{"formula": "RhYSr₃O₆", "sg": "R3̄c", "case": "Sr 3d5/2 XPS peak", "xc": "HSE06", "E_B referred to the valence-band maximum (VBM) [eV]": 130.37}
{"formula": "dolomite-type CaSnB₂O₆", "case": "Sn 3d5/2 XPS peak", "xc": "HSE06", "E_B referred to the valence-band maximum (VBM) [eV]": 481.19}
{"formula": "ordered CuGaSe₀.₅S₁.₅", "sg": "C2", "case": "Cu 2p3/2 XPS peak", "xc": "HSE06", "E_B referred to the valence-band maximum (VBM) [eV]": 929.57}
{"formula": "FeCu₄Ge₂S₇", "sg": "C2", "case": "Fe 2p3/2 XPS peak", "xc": "HSE06", "E_B referred to the valence-band maximum (VBM) [eV]": 705.34}
{"formula": "orthorhombic tantalum(V) nitride", "case": "N 1s XPS peak", "xc": "HSE06", "E_B referred to the valence-band maximum (VBM) [eV]": 394.31}